DFT results

Formula & Space group & Theory & Remark & Result \\
\hline
Y2RuFeZn & Imm2 & r2SCAN & another spin order may be lower & total magnetic moment 2.15 μB/formula unit \\
Zr5CrN6 & Pmmm & revPBE & another spin order may be lower & net moment per formula unit 2.63 μB \\
Hf2Fe7 & C2/m & r2SCAN & - & net magnetic moment 15.57 μB per formula unit \\
Na2Co2C3O9 & Amm2 & PBE+U & - & net moment m per formula unit 0.00 μB \\
FeNi$_3$N & Pm-3m, cubic & r2SCAN & - & net moment per formula unit 4.3 μB \\
Np$_2$SO & P4/mmm, tetragonal & PBEsol & another spin order may be lower & total spin moment 7.04 μB/formula unit \\
UFe2Si2 & I4/mmm & r2SCAN & - & magnetic moment 2.17 μB/formula unit \\
Ca3ZnV4(PO4)8 & C2/m & r²SCAN+U & - & net magnetic moment 0.00 μB per formula unit \\